According to DFT (r2SCAN), the (10-11) surface of Ti4CrC5 [R-3m] (ending in half a plane of C over Ti, C, Ti, C and Cr) has an outward displacement of the outermost C atoms relative to the slab centre of -0.08 Å.
At the r²SCAN+rVV10 level, CsP<sub>7</sub>(1 0 0) surface [#57] (outermost layer P, subsurface 2 P) shows an outward displacement of the outermost P atoms relative to the slab centre of 0.02 Å.
At the DFT (r2SCAN) level, La<sub>2</sub>O<sub>6</sub>SnZn(0001) surface [#148] (outermost layer a half-occupied layer of Zn, subsurface LaO<sub>3</sub>) shows an outward displacement of the outermost Zn atoms relative to the slab centre of -0.51 Å.
At the DFT (r2SCAN) level, N<sub>12</sub>P<sub>6</sub>SeZn<sub>4</sub>(1 1 0) surface [#217] (outermost layer a half-occupied layer of P, subsurface 2 N) shows an outward displacement of the outermost P atoms relative to the slab centre of 0.07 Å.
According to DFT (r2SCAN), Ba<sub>3</sub>Gd<sub>2</sub>O<sub>7</sub>(0 0 1) surface [#139] (outermost layer O, subsurface Ba) has an outward displacement of the outermost O atoms relative to the slab centre of -0.03 Å.
According to DFT (r2SCAN), the (100) surface of CaPtSb [Pnma] (ending in Ca over PtSb) has an outward displacement of the outermost Ca atoms relative to the slab centre of -0.31 Å.
At the DFT (r2SCAN) level, the (111) surface of Co2TiSi [Fm-3m] (ending in half a plane of Ti over Co) shows an outward displacement of the outermost Ti atoms relative to the slab centre of -0.11 Å.
At the r²SCAN+rVV10 level, Ag<sub>2</sub>SrTe<sub>2</sub>(0001) surface [#164] (outermost layer Ag, subsurface Te) shows an outward displacement of the outermost Ag atoms relative to the slab centre of -0.59 Å.
According to DFT (r2SCAN), the (103) surface of Mn2CoAl3 [P4/mmm] (ending in MnAl over CoAl) has an outward displacement of the outermost Mn atoms relative to the slab centre of -0.01 Å and an outward displacement of the outermost Al atoms relative to the slab centre of 0.14 Å.
At the DFT (r2SCAN) level, FeGa<sub>2</sub>Zr<sub>6</sub>(0001) surface [#189] (outermost layer a half-occupied layer of Zr<sub>3</sub>Fe, subsurface Zr<sub>3</sub>Ga<sub>2</sub>) shows an outward displacement of the outermost Zr atoms relative to the slab centre of -0.22 Å and an outward displacement of the outermost Fe atoms relative to the slab centre of -0.10 Å.
According to DFT (r2SCAN), Bi<sub>3</sub>SSc<sub>5</sub>(11-22) surface [#193] (outermost layer Bi, subsurface 2 Sc) has an outward displacement of the outermost Bi atoms relative to the slab centre of 0.01 Å.
At the DFT (r2SCAN) level, hexagonal vanadium diboride(10-10) surface (outermost layer a half-occupied layer of V, subsurface B) shows an outward displacement of the outermost V atoms relative to the slab centre of -0.27 Å.